Calculated properties

With HSE06+D3(BJ), we obtain for WS<sub>2</sub> [R-3m, no. 166] a unit cell volume (hexagonal axes) of 148.9 Å³ and a number of formula units Z of 3.

Calculations on Ti<sub>2</sub>NbAl<sub>2</sub> [Imm2, no. 44] with r2SCAN meta-GGA yield a unit cell volume (Z = 2) of 166.1 Å³.

Calculations on Nb<sub>2</sub>MoRh [Fm-3m, no. 225] with PET-OMAD-S (machine-learned potential) yield a cell volume V (Z = 4) of 255.4 Å³ and a volume per atom of 15.96 Å³.

With MS-B86bl, we obtain for YInCO [P63mc] a cell volume (8 atoms) of 127.4 Å³.

Calculations on Na<sub>2</sub>InGaS<sub>4</sub> [I-4, no. 82] with DFT (PBEsol) yield a unit cell volume (16 atoms) of 389.3 Å³.

With PET-MAD-S 1.6 (machine-learned potential), we obtain for A15 Nb<sub>3</sub>Au a unit cell volume (8 atoms) of 142.6 Å³.

Calculations on PdNiSi<sub>2</sub> [Pmn2<sub>1</sub>, no. 31] with DFT (PBEsol) yield a volume of the conventional unit cell (Z = 2) of 107.1 Å³ and a volume per atom of 13.39 Å³.

Calculations on Ba<sub>2</sub>ScTaO<sub>6</sub> [Pmm2, no. 25] with DFT (PBE) yield a volume of the unit cell (Z = 1) of 144.0 Å³ and a volume per atom of 14.40 Å³.